Calculated properties

* Fe₅O₈ (space group F4̄3m, cubic): DFT (r2SCAN) largest atomic magnetic moment 3.67 μB, magnetic polarization J 0.00 T, abs(P(E_F)) 0.0 %
* Ca₂Mn₂(CN₂)N₂ (space group R3̄m, rhombohedral): r2SCAN+rVV10 largest atomic magnetic moment 3.45 μB, magnetic polarization J 0.00 T, lowest energy among non-FM spin configurations, referenced to FM -690 meV per magnetic atom
* AgVCl6 (space group C2/c): r2SCAN+rVV10 largest atomic magnetic moment 0.83 μB, magnetic polarization J 0.00 T
* KCo₂F₇ (space group C2/m, monoclinic): r2SCAN+U largest atomic magnetic moment 2.99 μB, magnetic polarization J 0.00 T, lowest energy among non-FM spin configurations, referenced to FM -68 meV per magnetic atom
* Mn₄Rh₇Ge₆ (space group Im3̄m, cubic): DFT (r2SCAN) largest atomic magnetic moment 4.17 μB, magnetic polarization J 0.00 T, abs(P(E_F)) 0.0 %, lowest energy among non-FM spin configurations, referenced to FM -15 meV per magnetic atom
* copper trifluoride (space group R3̄c, rhombohedral): DFT (r2SCAN) largest atomic magnetic moment 1.13 μB, magnetic polarization J 0.00 T, lowest energy among non-FM spin configurations, referenced to FM -156 meV per magnetic atom
* LiCrF4 (space group P2/c): DFT (PBE) largest atomic magnetic moment 2.33 μB, magnetic polarization J 0.52 T, lowest energy among non-FM spin configurations, referenced to FM -0.3 meV per magnetic atom
* CuFeCl₄ (space group P4̄2c, tetragonal): r2SCAN+rVV10 largest atomic magnetic moment 3.70 μB, magnetic polarization J 0.00 T, lowest energy among non-FM spin configurations, referenced to FM -1 meV per magnetic atom
* K₂TiNiH₆ (space group P4/mmm, tetragonal): r2SCAN+rVV10 (remark: the magnetic order is undecided) largest atomic magnetic moment 0.50 μB, magnetic polarization J 0.11 T, abs(P(E_F)) 32 %, lowest energy among non-FM spin configurations, referenced to FM 3 meV per magnetic atom
* lithium hexafluoromanganate(IV) (space group I4₁/amd, tetragonal): DFT (r2SCAN) (remark: the magnetic order is undecided) largest atomic magnetic moment 2.42 μB, magnetic polarization J 0.00 T, lowest energy among non-FM spin configurations, referenced to FM 0.0 meV per magnetic atom
* K2NiPdCl6 (space group Fm-3m): r2SCAN+U+rVV10 largest atomic magnetic moment 1.50 μB, magnetic polarization J 0.00 T
* La2CuFeO6 (space group R-3): DFT (r2SCAN) largest atomic magnetic moment 3.48 μB, magnetic polarization J 0.30 T, lowest energy among non-FM spin configurations, referenced to FM 114 meV per magnetic atom